Calculated properties

RhWB in Cmcm was studied in r2SCAN meta-GGA, where its Drude plasma energy ħΩ_p equals 5.05 eV, its √⟨v_F²⟩ equals 4.51 ×10⁵ m/s, its figure of merit ρ$_{0λ}$ equals 9.17 ×10⁻¹⁶ Ω m², its minimum plasma energy ħω_p equals 4.10 eV, its ω$_p$,max equals 5.87 eV and its ρ × λ (best axis) equals 6.58 ×10⁻¹⁶ Ω m². Within HSE06 hybrid DFT, digallium tetrabromide in Cm (in the GaI$_2$ lattice) is found to have a computed direct gap E$_g$,dir of 4.500 eV and a hole eff. mass (directional harmonic avg.) of 1.748 m₀. Within HSE06 hybrid DFT, ordered Hg$_{0.25}$Zn$_{0.75}$S in Cm (pressure: 1.5 GPa) is found to have a unit-cell parameter a of 14.44 angstrom, a b-axis lattice constant of 3.879 angstrom, a c-axis length of 6.748 angstrom, a mass density of 5.205 g cm⁻³, an average nearest-neighbor distance ⟨d$_{NN}$⟩ of 2.358 angstrom and a minimum first-shell distance around Hg of 2.493 angstrom. Within r²SCAN+U, MoNbSr$_2$O$_6$ in C2/m is found to have a computed direct band gap of 2.05 eV. ZnHg$_2$Rb$_3$F$_9$ in P-3m1 was studied in r2SCAN meta-GGA, where its conduction-band density-of-states effective mass equals 0.42 m₀, its 300 K effective density of conduction-band states N$_C$ equals 6.9e+18 cm⁻³, its energy separation to the next conduction band equals 2.62 eV, its hole eff. mass equals 1.0 m₀, its effective hole mass for density of states calculations equals 6.8 m₀ and its effective density of states at the valence band edge at 300 K equals 4.5e+20 cm⁻³. Within r2SCAN meta-GGA, Rh$_2$HfY in P4/mmm is found to have an incompressibility of 150 GPa. Within r²SCAN+rVV10, K2Sb2Se3S in P1 is found to have a B/G ratio of 2.36, a longitudinal wave speed c$_L$ of 2.77 km/s, a transverse wave speed c$_T$ of 1.44 km/s, an average speed of sound of 1.61 km/s, a characteristic Debye temperature Θ of 152 K and a minimum lattice thermal conductivity of 0.32 W/(m·K). Within r2SCAN meta-GGA, the NiSi$_2$/AlGaAs$_2$(110) interface is found to have a γ$_{int}$ of 0.91 J/m².